When La_Ca in monoclinic Al₂As₄Ca₃ (C2/c) (8f position, fractional coordinates 0.12, 0.37, 0.98, synthesis conditions most favouring the defect) is calculated with r2SCAN with HSE06 band edges (remark: further charges may be stable), the formation energy with Fermi level at valence band top (charge +1) is -0.17 eV.
We ran r2SCAN with HSE06 band edges on Mg on Cu's site in Cu6As4S9 (P1) (site 1a at 0.85 0.94 0.61, in the growth that favours it most) (remark: further charges may be stable) and found that its formation energy with Fermi level at valence band top (charge +1) is 0.26 eV and its formation energy with Fermi level at valence band top (charge -1) is 1.42 eV.
When Al on Mg's site in Mg2HgZnSe4 (I-42m) (in the growth that favours it most) is calculated with r2SCAN+rVV10 with HSE06 band edges, the formation energy with Fermi level at valence band top (charge +1) is -1.28 eV and the formation energy with Fermi level at valence band top (charge 0) is 0.83 eV.
We ran r2SCAN with HSE06 band edges on Hᵢ in monoclinic Cu₃GaIn₂Se₆ (C2) (growth conditions most conducive to defect formation) (remark: further charges may be stable) and found that its formation energy with Fermi level at valence band top (charge +1) is 1.10 eV and its formation energy with Fermi level at valence band top (charge -1) is 2.91 eV.
We ran r2SCAN with HSE06 band edges on Pb on Bi's site in Rb2Bi2(SeO3)3F2 (Cm) (site 2a at 0.71 0 0.18, in the growth that favours it most) and found that its formation energy with Fermi level at valence band top (charge -1) is 1.75 eV.
When Li_Sr in orthorhombic AlGaSe₅Sr₂ (Cmc2₁) (4a site at x = 0, y = 0.12, z = 0, growth conditions giving the lowest defect formation energy) is calculated with r2SCAN+rVV10 with HSE06 band edges (remark: further charges may be stable), the formation energy with Fermi level at valence band top (charge +1) is 1.02 eV, the formation energy with Fermi level at valence band top (charge 0) is 0.70 eV and the formation energy with Fermi level at valence band top (charge -1) is 1.24 eV.
When V_Zn in sphalerite (zinc sulfide) (growth conditions most conducive to defect formation) is calculated with r2SCAN with HSE06 band edges (remark: further charges may be stable), the formation energy with Fermi level at valence band top (charge +4) is 2.04 eV, the formation energy with Fermi level at valence band top (charge +3) is 1.76 eV, the formation energy with Fermi level at valence band top (charge +2) is 1.73 eV, the formation energy with Fermi level at valence band top (charge 0) is 2.83 eV, the formation energy with Fermi level at valence band top (charge -1) is 3.30 eV and the formation energy with Fermi level at valence band top (charge -2) is 4.55 eV.
We ran r2SCAN with HSE06 band edges on Al_Ti in rhombohedral GeO₁₄Ti₃Y₄ (R3̄m) (growth conditions most conducive to defect formation) (remark: further charges may be stable) and found that its formation energy with Fermi level at valence band top (charge -1) is 2.30 eV.
We ran r2SCAN with HSE06 band edges on interstitial Be in ZnBe2Se3 (Cc) (in the growth that favours it most) (remark: further charges may be stable) and found that its formation energy with Fermi level at valence band top (charge -4) is 17.98 eV.
We ran r2SCAN with HSE06 band edges on N on S's site in MgS (F-43m) (in the growth that favours it most) (remark: further charges may be stable) and found that its formation energy with Fermi level at valence band top (charge +1) is 2.02 eV, its formation energy with Fermi level at valence band top (charge 0) is 2.55 eV and its formation energy with Fermi level at valence band top (charge -1) is 3.97 eV.
We ran r2SCAN with HSE06 band edges on B_Si in tetragonal Ag₆O₈SeSi (I4₁/amd) (host decomposition products as atomic reservoirs) and found that its formation energy with Fermi level at valence band top (charge -1) is 1.32 eV.
When Asᵢ in monoclinic bismuth arsenate (P2₁/c) (growth conditions most conducive to defect formation) is calculated with r2SCAN with HSE06 band edges, the formation energy with Fermi level at valence band top (charge +5) is -8.21 eV, the formation energy with Fermi level at valence band top (charge +4) is -5.80 eV, the formation energy with Fermi level at valence band top (charge +3) is -5.06 eV, the formation energy with Fermi level at valence band top (charge +2) is -1.30 eV, the formation energy with Fermi level at valence band top (charge +1) is 0.82 eV and the formation energy with Fermi level at valence band top (charge 0) is 3.83 eV.
When interstitial H in Ca3HfZr2N6 (C2/m) (in the growth that favours it most) is calculated with r2SCAN with HSE06 band edges, the formation energy with Fermi level at valence band top (charge +1) is 0.01 eV, the formation energy with Fermi level at valence band top (charge 0) is 1.42 eV and the formation energy with Fermi level at valence band top (charge -1) is 3.31 eV.
When In_Cd in monoclinic Ag₂CdSSe₃Si (Cm) (growth conditions most conducive to defect formation) is calculated with r2SCAN+rVV10 with HSE06 band edges, the formation energy with Fermi level at valence band top (charge +1) is -0.31 eV and the formation energy with Fermi level at valence band top (charge -1) is 2.12 eV.
We ran r2SCAN with HSE06 band edges on V_S in monoclinic KPS₄Sn (P2₁/c) (Wyckoff 4e, fractional coordinates (0.13, 0.08, 0.93), defect formation energy minimized over allowed chemical potentials) (remark: further charges may be stable) and found that its formation energy with Fermi level at valence band top (charge +2) is -0.37 eV, its formation energy with Fermi level at valence band top (charge +1) is 0.34 eV and its formation energy with Fermi level at valence band top (charge 0) is 0.84 eV.
When Se vacancy in Mg2In2Se5 (P-3m1) (site 1a at 0 0 0, in the growth that favours it most) is calculated with r2SCAN+rVV10 with HSE06 band edges (remark: further charges may be stable), the formation energy with Fermi level at valence band top (charge +2) is -1.08 eV, the formation energy with Fermi level at valence band top (charge +1) is 0.31 eV and the formation energy with Fermi level at valence band top (charge 0) is 1.74 eV.
We ran r2SCAN with HSE06 band edges on Sn_Mg in rhombohedral magnesium metastannate (R3c) (growth conditions most conducive to defect formation) (remark: further charges may be stable) and found that its formation energy with Fermi level at valence band top (charge +2) is -5.67 eV.
When F on S's site in Mg4P6N12S (I-43m) (in the growth that favours it most) is calculated with r2SCAN with HSE06 band edges, the formation energy with Fermi level at valence band top (charge +1) is -2.48 eV, the formation energy with Fermi level at valence band top (charge 0) is 1.18 eV, the formation energy with Fermi level at valence band top (charge -1) is 5.46 eV, the formation energy with Fermi level at valence band top (charge -2) is 11.63 eV and the formation energy with Fermi level at valence band top (charge -3) is 18.25 eV.
We ran r2SCAN with HSE06 band edges on V_Cd in tetragonal Cd₅OS₄ (I4̄m2) (Wyckoff 4e, fractional coordinates (0, 0, 0.22), defect formation energy minimized over allowed chemical potentials) (remark: further charges may be stable) and found that its formation energy with Fermi level at valence band top (charge +4) is -0.71 eV, its formation energy with Fermi level at valence band top (charge +3) is -0.04 eV, its formation energy with Fermi level at valence band top (charge +2) is 0.82 eV, its formation energy with Fermi level at valence band top (charge +1) is 2.38 eV and its formation energy with Fermi level at valence band top (charge 0) is 3.16 eV.
When Vac_O in orthorhombic bismuth vanadate (Wyckoff 8d, x = 0.15, y = 0.31, z = 0.04, optimal growth conditions for forming this defect) is calculated with r2SCAN with HSE06 band edges (remark: further charges may be stable), the formation energy with Fermi level at valence band top (charge +2) is -4.36 eV, the formation energy with Fermi level at valence band top (charge +1) is -1.38 eV and the formation energy with Fermi level at valence band top (charge 0) is 2.28 eV.
We ran r2SCAN+rVV10 with HSE06 band edges on Sr_Ba in NaCl-type barium sulfide (growth conditions most conducive to defect formation) and found that its formation energy with Fermi level at valence band top (charge +2) is 0.22 eV and its formation energy with Fermi level at valence band top (charge 0) is 0.04 eV.
When interstitial Y in Y2MgSe4 (Fd-3m) (in the growth that favours it most) is calculated with r2SCAN+rVV10 with HSE06 band edges (remark: further charges may be stable), the formation energy with Fermi level at valence band top (charge +3) is -4.21 eV, the formation energy with Fermi level at valence band top (charge +2) is -2.61 eV, the formation energy with Fermi level at valence band top (charge +1) is -0.55 eV and the formation energy with Fermi level at valence band top (charge 0) is 1.59 eV.
When V_Sn in monoclinic As₃Be₂PSn₂ (C2) (growth conditions most conducive to defect formation) is calculated with r2SCAN with HSE06 band edges, the formation energy with Fermi level at valence band top (charge +2) is 2.07 eV, the formation energy with Fermi level at valence band top (charge +1) is 1.93 eV, the formation energy with Fermi level at valence band top (charge 0) is 2.06 eV, the formation energy with Fermi level at valence band top (charge -2) is 5.08 eV, the formation energy with Fermi level at valence band top (charge -3) is 6.32 eV and the formation energy with Fermi level at valence band top (charge -4) is 7.79 eV.
We ran r2SCAN+rVV10 with HSE06 band edges on N_Se in monoclinic BRbSe₃ (P2₁/c) (Wyckoff 4e, fractional coordinates (0.04, 0.69, 0.86), defect formation energy minimized over allowed chemical potentials) and found that its formation energy with Fermi level at valence band top (charge +1) is 3.19 eV, its formation energy with Fermi level at valence band top (charge 0) is 3.06 eV and its formation energy with Fermi level at valence band top (charge -1) is 3.88 eV.